Computed values

According to r2SCAN meta-GGA, TaO2 (space group Pbca) has a mean Bader charge on tantalum atoms of 2.57 e and a mean Bader charge on oxygen atoms of -1.28 e.

At the r2SCAN meta-GGA level, YSc4GaN6 (space group P2/m) (+4.5% uniaxial strain along [100]) shows a harmonic mean of the directional hole effective masses of 0.401 m_0, a strain energy per atom of 21.57 meV/atom and a uniaxial stress σ (positive in tension) of 12.93 GPa.

At the r2SCAN meta-GGA level, UVSe3 (space group Pnma) (evaluated at temperature T = 600 K) shows a median free path of the heat carriers of 8.1 nm, a median v_g of heat-carrying phonons of 1.7 km/s and a median relaxation time of heat-carrying phonons of 4.4 ps.

At the r²SCAN+rVV10 level, C8H2Br4S2 (space group C2/c) shows a V_zz(H) of 2.95 ×10²¹ V/m², a η of the EFG at H of 0.07, a modulus of the hydrogen nuclear quadrupole coupling e²Qq/h of 0.204 MHz, a highest NQR transition frequency for H of 0.156 MHz, a V_zz(S) of 17.9 ×10²¹ V/m² and a η of the EFG at S of 0.67.

According to HSE06 hybrid DFT, NiSbAsO6 (space group P-31c) has a magnitude of the largest Ni magnetic moment within atomic spheres of 1.77 Bohr magnetons.

According to WC, FeCoNi2 (space group I4/mmm) (ε_biax = +2.4% in the (001) plane) has a DOS within ~0.2 eV of E_F of 0.778 states/eV per atom, an average Fermi velocity of 3.046 10⁵ m/s, a spin polarisation of the electronic states near the Fermi level of -60.37 % and a maximum local spin moment of 2.822 Bohr magnetons.

At the r2SCAN meta-GGA level, TiRhIr6 (space group Fm-3m) shows a Ti 3d orbital occupancy per atom of 2.8, a centroid of the occupied Ti 3d PDOS (E_F = 0) of -3.02 eV, a Rh 4d orbital occupancy per atom of 8.1, a centroid of the occupied Rh 4d PDOS (E_F = 0) of -3.70 eV, an Ir 5d orbital occupancy per atom of 7.9 and a centroid of the occupied Ir 5d PDOS (E_F = 0) of -3.68 eV.

At the BLYP level, delafossite CuAlO2 (space group R-3m) shows a computed bandgap of 2.1 eV.